First-principles data

| crystal | symmetry | functional | result |
|---|---|---|---|
| SrCdSn2O6 | C2/m | HSE | unit cell volume 317.8 Å³; number of atoms in the cell 20; volume per atom 15.89 Å³ |
| ordered Mg0.5Cd0.5Te | I-42d | PET-OMAD-S (machine-learned potential) | unit cell volume (16 atoms) 540.3 Å³ |
| vanadium pentoxide | P4_2/m | r2SCAN+D4 | unit cell volume (Z = 4) 330.1 Å³ |
| Hf2SSe9Zr3 | Cm | rev-vdW-DF2 | unit cell volume 743.2 Å³; number of formula units Z 2 |